Computed values

At the r2SCAN+SOC level, CB electrons in monoclinic RbSc5Te8 (space group C2/m, #12) (remark: The undoped crystal's own electrons and holes change the coefficient by 10 μV/K or more up to 10¹⁹ per cm³ at 600 K and up to 10²⁰ at 900 K, and the second set's often at heavier doping and lower temperature too. Those values, of which some even have their sign reversed, hang on the gap, and on giving electrons and holes the same relaxation time. r2SCAN usually makes a gap too narrow. HSE06 gives these bands a gap of 0.71 eV) shows a (PF/τ)_max (300 K) of 12 ×10¹⁰ W/(m K² s), a (PF/τ)_max (600 K) of 23 ×10¹⁰ W/(m K² s) and a (PF/τ)_max (900 K) of 30 ×10¹⁰ W/(m K² s). According to r2SCAN+SOC, holes in tetragonal Mg2SnGeP4 (space group I-4, #82) has a (PF/τ)_max (300 K) of 16 ×10¹⁰ W/(m K² s), a (PF/τ)_max (600 K) of 46 ×10¹⁰ W/(m K² s) and a (PF/τ)_max (900 K) of 70 ×10¹⁰ W/(m K² s). At the HSE06+SOC level, CB electrons in trigonal BaZrWO6 (space group P-31c, #163) shows a (PF/τ)_max (300 K) of 9.5 ×10¹⁰ W/(m K² s), a (PF/τ)_max (600 K) of 9.4 ×10¹⁰ W/(m K² s) and a (PF/τ)_max (900 K) of 8.8 ×10¹⁰ W/(m K² s). According to r2SCAN+SOC, holes in orthorhombic BaYAgSe2S (space group Cmcm, #63) has a peak thermoelectric power factor per relaxation time at 300 K for a thermopower magnitude of 100 μV/K or more of 4.6 ×10¹⁰ W/(m K² s) and a peak thermoelectric power factor per relaxation time at 600 K for a thermopower magnitude of 100 μV/K or more of 17 ×10¹⁰ W/(m K² s). According to HSE06+SOC, CB electrons in orthorhombic Cu2O (cuprous oxide) (space group Imma, #74) has a peak thermoelectric power factor per relaxation time at 600 K for a thermopower magnitude of 100 μV/K or more of 5.6 ×10¹⁰ W/(m K² s) and a peak thermoelectric power factor per relaxation time at 900 K for a thermopower magnitude of 100 μV/K or more of 12 ×10¹⁰ W/(m K² s). According to HSE, holes in tetragonal Nd2Ti2O5S2 (space group I4/mmm, #139) has a (PF/τ)_max (300 K) of 11 ×10¹⁰ W/(m K² s), a (PF/τ)_max (600 K) of 23 ×10¹⁰ W/(m K² s) and a (PF/τ)_max (900 K) of 43 ×10¹⁰ W/(m K² s). At the r2SCAN+SOC level, holes in tetragonal Ba3In2O5Te (space group P4/mmm, #123) (remark: The undoped crystal's own electrons and holes change the coefficient by 10 μV/K or more up to 10¹⁹ per cm³ at 300 K, up to 10²⁰ at 600 K and up to 10²⁰ at 900 K, and the second set's often at heavier doping and lower temperature too. Those values, of which some even have their sign reversed, hang on the gap, and on giving electrons and holes the same relaxation time. r2SCAN usually makes a gap too narrow. HSE06 gives these bands a gap of 0.42 eV) shows a (PF/τ)_max (300 K) of 11 ×10¹⁰ W/(m K² s), a (PF/τ)_max (600 K) of 24 ×10¹⁰ W/(m K² s) and a (PF/τ)_max (900 K) of 35 ×10¹⁰ W/(m K² s). According to r2SCAN+SOC, electrons in Ag2MgSiSe3S (space group Cm) has a (PF/τ)_max (300 K) of 1.8 ×10¹⁰ W/(m K² s), a (PF/τ)_max (600 K) of 4.8 ×10¹⁰ W/(m K² s) and a (PF/τ)_max (900 K) of 8.5 ×10¹⁰ W/(m K² s). According to r2SCAN+SOC, holes in SrAl2Ge2O8 (space group P-3) (remark: The holes are so heavy that they may hop rather than move in bands, which the calculation assumes) has a (PF/τ)_max (300 K) of 6.7 ×10¹⁰ W/(m K² s), a (PF/τ)_max (600 K) of 7.0 ×10¹⁰ W/(m K² s) and a (PF/τ)_max (900 K) of 9.1 ×10¹⁰ W/(m K² s). At the r2SCAN+SOC level, holes in tetragonal MgSnO3 (magnesium metastannate) (space group I4/mcm, #140) shows a (PF/τ)_max (300 K) of 58 ×10¹⁰ W/(m K² s), a (PF/τ)_max (600 K) of 70 ×10¹⁰ W/(m K² s) and a (PF/τ)_max (900 K) of 67 ×10¹⁰ W/(m K² s). According to r2SCAN+SOC, holes in tetragonal ordered Mg0.25Cd0.75Te (space group I-42m, #121) has a (PF/τ)_max (300 K) of 6.4 ×10¹⁰ W/(m K² s), a (PF/τ)_max (600 K) of 18 ×10¹⁰ W/(m K² s) and a (PF/τ)_max (900 K) of 34 ×10¹⁰ W/(m K² s). At the HSE06+SOC level, electrons in HfZrO4 (space group I41/a) shows a peak thermoelectric power factor per relaxation time at 300 K for a thermopower magnitude of 100 μV/K or more of 4.4 ×10¹⁰ W/(m K² s). According to HSE06+SOC, electrons in tetragonal Ru2Si3 (space group P-4c2) has a (PF/τ)_max (300 K) of 8.8 ×10¹⁰ W/(m K² s), a (PF/τ)_max (600 K) of 23 ×10¹⁰ W/(m K² s) and a (PF/τ)_max (900 K) of 36 ×10¹⁰ W/(m K² s). According to r2SCAN+SOC, holes in tetragonal MgCdGe2As4 (space group I-4, #82) (remark: The undoped crystal's own electrons and holes change the coefficient by 10 μV/K or more up to 10¹⁸ per cm³ at 900 K, and the second set's often at heavier doping and lower temperature too. Those values hang on the gap, and on giving electrons and holes the same relaxation time. r2SCAN usually makes a gap too narrow. HSE06 gives these bands a gap of 1.10 eV) has a peak thermoelectric power factor per relaxation time at 300 K for a thermopower magnitude of 100 μV/K or more of 7.8 ×10¹⁰ W/(m K² s) and a peak thermoelectric power factor per relaxation time at 600 K for a thermopower magnitude of 100 μV/K or more of 29 ×10¹⁰ W/(m K² s). At the r2SCAN+SOC level, CB electrons in tetragonal NiSi3P4 (space group I-42m, #121) (remark: The undoped crystal's own electrons and holes change the coefficient by 10 μV/K or more up to 10¹⁹ per cm³ at 600 K and up to 10²⁰ at 900 K, and the second set's often at heavier doping and lower temperature too. Those values hang on the gap, and on giving electrons and holes the same relaxation time. r2SCAN usually makes a gap too narrow. HSE06 gives these bands a gap of 0.90 eV) shows a (PF/τ)_max (300 K) of 14 ×10¹⁰ W/(m K² s), a (PF/τ)_max (600 K) of 45 ×10¹⁰ W/(m K² s) and a (PF/τ)_max (900 K) of 89 ×10¹⁰ W/(m K² s). At the HSE06+SOC level, holes in orthorhombic CsAuF4 (cesium tetrafluoroaurate) (space group Immm, #71) shows a (PF/τ)_max (300 K) of 7.6 ×10¹⁰ W/(m K² s), a (PF/τ)_max (600 K) of 8.7 ×10¹⁰ W/(m K² s) and a (PF/τ)_max (900 K) of 7.5 ×10¹⁰ W/(m K² s). At the HSE06+SOC level, holes in monoclinic Sr2Pt3O8 (space group C2/m, #12) shows a (PF/τ)_max (300 K) of 8.3 ×10¹⁰ W/(m K² s), a (PF/τ)_max (600 K) of 12 ×10¹⁰ W/(m K² s) and a (PF/τ)_max (900 K) of 13 ×10¹⁰ W/(m K² s). At the r2SCAN+SOC level, holes in Ge7Si9 (space group P1) (remark: The undoped crystal's own electrons and holes change the coefficient by 10 μV/K or more up to 10¹⁹ per cm³ at 900 K, and the second set's often at heavier doping and lower temperature too. Those values hang on the gap, and on giving electrons and holes the same relaxation time. r2SCAN usually makes a gap too narrow. HSE06 gives these bands a gap of 1.00 eV) shows a (PF/τ)_max (300 K) of 11 ×10¹⁰ W/(m K² s), a (PF/τ)_max (600 K) of 34 ×10¹⁰ W/(m K² s) and a (PF/τ)_max (900 K) of 59 ×10¹⁰ W/(m K² s). According to HSE06+SOC, electrons in BaTiO3 (space group C2221) has a (PF/τ)_max (300 K) of 3.5 ×10¹⁰ W/(m K² s), a (PF/τ)_max (600 K) of 12 ×10¹⁰ W/(m K² s) and a (PF/τ)_max (900 K) of 25 ×10¹⁰ W/(m K² s). At the HSE06+SOC level, CB electrons in tetragonal Sr2OTe (space group P4/nmm, #129) shows a (PF/τ)_max (300 K) of 3.2 ×10¹⁰ W/(m K² s), a (PF/τ)_max (600 K) of 8.7 ×10¹⁰ W/(m K² s) and a (PF/τ)_max (900 K) of 15 ×10¹⁰ W/(m K² s). According to r2SCAN+SOC, holes in tetragonal AgHg2InTe4 (space group I-42m, #121) (remark: The undoped crystal's own electrons and holes change the coefficient by 10 μV/K or more up to 10¹⁹ per cm³ at 300 K, up to 10¹⁹ at 600 K and up to 10²⁰ at 900 K, and the second set's often at heavier doping and lower temperature too. Those values, of which some even have their sign reversed, hang on the gap, and on giving electrons and holes the same relaxation time. r2SCAN usually makes a gap too narrow. HSE06 gives these bands a gap of 0.25 eV) has a (PF/τ)_max (300 K) of 4.3 ×10¹⁰ W/(m K² s), a (PF/τ)_max (600 K) of 14 ×10¹⁰ W/(m K² s) and a (PF/τ)_max (900 K) of 30 ×10¹⁰ W/(m K² s). At the HSE06+SOC level, CB electrons in orthorhombic BaCu3InS4 (space group Ama2, #40) shows a (PF/τ)_max (300 K) of 2.1 ×10¹⁰ W/(m K² s), a (PF/τ)_max (600 K) of 5.5 ×10¹⁰ W/(m K² s) and a (PF/τ)_max (900 K) of 9.4 ×10¹⁰ W/(m K² s). According to HSE06+SOC, electrons in YPd2Bi (space group Fm-3m) has a (PF/τ)_max (300 K) of 5.9 ×10¹⁰ W/(m K² s), a (PF/τ)_max (600 K) of 12 ×10¹⁰ W/(m K² s) and a (PF/τ)_max (900 K) of 12 ×10¹⁰ W/(m K² s). At the HSE06+SOC level, holes in tetragonal Nb2Co2InSb (space group I-42d, #122) shows a (PF/τ)_max (300 K) of 7.3 ×10¹⁰ W/(m K² s), a (PF/τ)_max (600 K) of 21 ×10¹⁰ W/(m K² s) and a (PF/τ)_max (900 K) of 34 ×10¹⁰ W/(m K² s).